Computed values

We ran r²SCAN on beta′-MoO₃ in P2₁/c, monoclinic (at 600 K) and found that its lattice contribution to the thermal conductivity parallel to a is 4.6 W/(m·K), its lattice thermal conductivity along the b axis is 2.3 W/(m·K) and its c-axis phonon thermal conductivity k_ph is 3.0 W/(m·K).

We ran r2SCAN+rVV10 on orthorhombic CdBeTe₂ in Pna2₁, orthorhombic (at 600 K) and found that its lattice contribution to the thermal conductivity parallel to a is 2.4 W/(m·K), its lattice thermal conductivity along the b axis is 2.7 W/(m·K) and its c-axis phonon thermal conductivity k_ph is 2.7 W/(m·K).

When hexagonal Ba₃Te₂O₉ in P6₃/mmc, hexagonal (at 300 K) is calculated with r²SCAN, the lattice contribution to the thermal conductivity parallel to a is 2.0 W/(m·K), the lattice thermal conductivity along the b axis is 2.0 W/(m·K) and the c-axis phonon thermal conductivity k_ph is 2.3 W/(m·K).

When hexagonal LiSrPO₄ in P6₁, hexagonal (at 300 K) is calculated with r²SCAN, the lattice contribution to the thermal conductivity parallel to a is 1.5 W/(m·K), the lattice thermal conductivity along the b axis is 1.5 W/(m·K) and the c-axis phonon thermal conductivity k_ph is 2.0 W/(m·K).

When orthorhombic TiP₂S₆ in Fdd2, orthorhombic (at 300 K) is calculated with r²SCAN, the lattice contribution to the thermal conductivity is 2.7 W/(m·K), the κ_lat without phonon-isotope scattering is 2.7 W/(m·K), the phonon thermal conductivity for a grain size of 100 nm is 1.8 W/(m·K), the lattice component of thermal diffusivity is 2.0 mm²/s, the C_V per unit volume is 1.32 MJ/(m³ K) and the heat-capacity-weighted anharmonic linewidth (% of frequency) is 1.3.

We ran r²SCAN on monoclinic YAuO₃ in P2₁/m, monoclinic (at 600 K) and found that its lattice contribution to the thermal conductivity parallel to a is 4.7 W/(m·K), its lattice thermal conductivity along the b axis is 9.2 W/(m·K) and its c-axis phonon thermal conductivity k_ph is 7.1 W/(m·K).

We ran r²SCAN on trigonal SrHfTeO₆ in P3̄1c, trigonal (at 300 K) and found that its lattice contribution to the thermal conductivity parallel to a is 6.9 W/(m·K), its lattice thermal conductivity along the b axis is 6.9 W/(m·K) and its c-axis phonon thermal conductivity k_ph is 3.2 W/(m·K).

When trigonal PbAc₃Ga₅O₁₄ in P321, trigonal (at 300 K) is calculated with r²SCAN, the lattice contribution to the thermal conductivity is 1.3 W/(m·K), the κ_lat without phonon-isotope scattering is 1.3 W/(m·K), the phonon thermal conductivity for a grain size of 100 nm is 1.2 W/(m·K), the lattice component of thermal diffusivity is 0.57 mm²/s, the C_V per unit volume is 2.29 MJ/(m³ K) and the heat-capacity-weighted anharmonic linewidth (% of frequency) is 3.7.

When B2 CoSi (at 300 K) is calculated with r²SCAN (remark: These force constants put the top of the spectrum at 397 cm⁻¹, where frozen waves give 421, so the fit is doubtful; metallic, and in good metals electrons carry most of the heat; the lattice part leaves out scattering by electrons, so may be too high), the lattice contribution to the thermal conductivity is 11 W/(m·K), the κ_lat without phonon-isotope scattering is 11 W/(m·K), the phonon thermal conductivity for a grain size of 100 nm is 9.4 W/(m·K), the lattice component of thermal diffusivity is 3.2 mm²/s, the C_V per unit volume is 3.43 MJ/(m³ K) and the heat-capacity-weighted anharmonic linewidth (% of frequency) is 1.4. As measured, CoSi (P213) has a thermal conductivity of 13 W/(m K) (298 K).

We ran r2SCAN+rVV10 on HgInAsSe in R3m (at 300 K) and found that its lattice contribution to the thermal conductivity is 1.5 W/(m·K), its κ_lat without phonon-isotope scattering is 1.5 W/(m·K), its phonon thermal conductivity for a grain size of 100 nm is 1.2 W/(m·K), its lattice component of thermal diffusivity is 1.1 mm²/s, its C_V per unit volume is 1.40 MJ/(m³ K) and its heat-capacity-weighted anharmonic linewidth (% of frequency) is 4.3.

When tetragonal BeZnSi₂P₄ in I4̄, tetragonal (at 300 K) is calculated with r²SCAN, the lattice contribution to the thermal conductivity parallel to a is 40 W/(m·K), the lattice thermal conductivity along the b axis is 40 W/(m·K) and the c-axis phonon thermal conductivity k_ph is 38 W/(m·K).

When tetragonal Mg₂SiSe₄ in I4̄2m, tetragonal (at 600 K) is calculated with r2SCAN+rVV10, the lattice contribution to the thermal conductivity parallel to a is 1.8 W/(m·K), the lattice thermal conductivity along the b axis is 1.8 W/(m·K) and the c-axis phonon thermal conductivity k_ph is 2.5 W/(m·K).